Simulation summary

## aluminium orthovanadate (AlVO₄) [C2/m, #12], (010) facet, terminated by AlVO₄ over AlVO₄, from the bulk band edges
r2SCAN results
surface ionization potential (IP): 7.58 eV